Simulation summary

| crystal | space group | method | remark | B/G ratio | longitudinal wave velocity [km s⁻¹] | sound velocity v$_{T}$ (shear mode) [km s⁻¹] | average elastic wave velocity v$_{m}$ [km s⁻¹] | Debye temperature θ$_{D}$ [K] | amorphous limit of the lattice thermal conductivity [W/m·K] |
|---|---|---|---|---|---|---|---|---|---|
| CaLaPd$_{5}$As$_{2}$ | P4/mmm | r2SCAN | metallic, and in good metals electrons carry most of the heat | 3.14 | 4.20 | 1.99 | 2.23 | 252 | 0.65 |
| RhPdGaAl | P4mm | r2SCAN | metallic, and in good metals electrons carry most of the heat | 3.09 | 5.39 | 2.56 | 2.88 | 357 | 1.0 |
| La$_{3}$IrPt$_{2}$Sn$_{3}$ | P$\bar{6}$2m | r2SCAN | metallic, and in good metals electrons carry most of the heat | 2.12 | 4.02 | 2.17 | 2.42 | 251 | 0.56 |
| MgAuAl2 | Cmcm | r2SCAN | metallic, and in good metals electrons carry most of the heat | 2.21 | 4.91 | 2.61 | 2.92 | 332 | 0.82 |
| (H$_{3}$O)$_{2}$SiF$_{6}$·2H$_{2}$O | P2$_{1}$/c | r²SCAN+rVV10 | - | 2.67 | 3.69 | 1.84 | 2.07 | 303 | 1.0 |
| LaIrZn | Pnma | r2SCAN | metallic, and in good metals electrons carry most of the heat | 3.52 | 3.65 | 1.66 | 1.87 | 202 | 0.51 |
| C$_{15}$H$_{11}$N$_{3}$O$_{3}$ | Cc | r²SCAN+rVV10 | - | 2.26 | 3.94 | 2.08 | 2.32 | 325 | 1.0 |
| CrNi$_{4}$Zn$_{3}$ | P4/mmm | r2SCAN | metallic, and in good metals electrons carry most of the heat | 2.25 | 5.51 | 2.91 | 3.26 | 428 | 1.2 |
| Y$_{4}$Pd$_{3}$Al | Pmm2 | r2SCAN | metallic, and in good metals electrons carry most of the heat | 3.25 | 4.23 | 1.98 | 2.23 | 233 | 0.56 |
| Ti$_{5}$Si | P$\bar{6}$2m | r2SCAN | metallic, and in good metals electrons carry most of the heat | 2.25 | 6.74 | 3.56 | 3.98 | 469 | 1.2 |
| ScPt$_{2}$Ag | P4/mmm | r2SCAN | metallic, and in good metals electrons carry most of the heat | 2.42 | 4.43 | 2.28 | 2.56 | 300 | 0.78 |
| CaPS$_{4}$ | P$\bar{1}$ | r²SCAN+rVV10 | - | 2.06 | 3.55 | 1.93 | 2.15 | 219 | 0.48 |